First-principles data

With r2SCAN, we obtain for Na2BO2(OH) in Pnma, #62 a static dielectric constant of 6.
With HSEsol, we obtain for TlAu2ScCl6 in C2/m, #12 a static dielectric constant of 8.
With PBEsol, we obtain for GeHfO3 in P21/m, #11 a static dielectric constant of 25.
With r2SCAN+rVV10, we obtain for BaZnSnS4 in Ama2, #40 a static dielectric constant of 9.
Calculations on MnC6N2H4Br2 in P21, #4 with r2SCAN+rVV10 and HSE06 yield a static dielectric constant of 5.
Calculations on Hf2TeS6 in C2/m, #12 with r2SCAN and r2SCAN+rVV10 yield a static dielectric constant of 61.
With r2SCAN, we obtain for AgAlSiO4 in I-4 a static dielectric constant of 6.
With PBEsol, we obtain for RbBe2F5 in C2, #5 ([001]–[010] shear strain: +4.5%) a static dielectric constant of 5.
Calculations on SrMg2Bi2 in P-3m1 with r2SCAN and r2SCAN+rVV10 yield a static dielectric constant of 16.
Calculations on Hf2(CN2)F6 in Cmmm, #65 with r2SCANh yield a static dielectric constant of 7.
Calculations on SrNb2S6 in C2/m with r2SCAN yield a static dielectric constant of 22.
With r2SCAN, we obtain for YWN3 in R3c, #161 (under uniaxial strain of -2% in the [11-20] direction) a static dielectric constant of 72.
With r2SCAN, we obtain for CsO in Cmce, #64 a static dielectric constant of 9.
Calculations on scheelite-type ScVO4 (-1.5% (001) biaxial strain) with r2SCAN+D3(BJ) yield a static dielectric constant of 20.
With r2SCAN and HSE06, we obtain for MnInAlS4 in I-4, #82 a static dielectric constant of 8.
Calculations on Rb2AgVS4 in Fddd with r2SCAN and r2SCAN+rVV10 yield a static dielectric constant of 7.
With PBEsol, we obtain for zircon-type LuVO4 in I41/amd, #141 (under uniaxial strain of +1.2% in the [001] direction) a static dielectric constant of 13.
With r2SCAN, we obtain for Y3CuSnS7 in P63, #173 (under biaxial strain of +3% in the (0001) plane, other dimensions fixed) a static dielectric constant of 17.
With PBEsol, we obtain for LaInTe2 in R3m, #160 (remark: doubtful) a static dielectric constant of 27.
With r2SCAN, we obtain for RbKAuAs in P21/m, #11 (remark: doubtful) a static dielectric constant of 11.
Calculations on Sc2Zr5O13 in R3 with r2SCAN yield a static dielectric constant of 30.
Calculations on Cs2S2 in Immm with r2SCAN and r2SCAN+rVV10 yield a static dielectric constant of 5.